Calculated properties

formula & space group & functional & result \\
\hline
B11 TiAu & P4/nmm & PBEsol + SOC & Drude plasma frequency 3.9 eV; ⟨v_F²⟩^(1/2) 0.43 ×10⁶ m/s; logarithmic average phonon frequency ω$_{log}$ 16 meV; λ-weighted rms phonon frequency √⟨ω²⟩ 22 meV; λ⟨ω²⟩ 110 meV²; phonon energy at which the cumulative electron-phonon coupling λ(ω) reaches half its total 14 meV \\
BaSr3Cl4I4 & I4mm & SevenNet-0 (machine-learned potential) & minimum optical phonon frequency ω$_{min}$ at the Γ point (imaginary modes negative) 25.69 cm^-1 \\
Sr5Ga2N4 & Cmce & r²SCAN & r.m.s. amplitude of vibration of strontium parallel to the a axis at 298 K 0.097 angstrom; root-mean-square displacement of strontium atoms along b at 298 K 0.094 angstrom; rms displacement of Sr along c at 298 K 0.098 angstrom; r.m.s. amplitude of vibration of gallium parallel to the a axis at 298 K 0.128 angstrom; root-mean-square displacement of gallium atoms along b at 298 K 0.080 angstrom; rms displacement of Ga along c at 298 K 0.087 angstrom \\
monoclinic TlPb$_{2}$InCl$_{8}$ & P2/m & r2SCAN+rVV10 & enthalpy of formation -1.35 eV per atom \\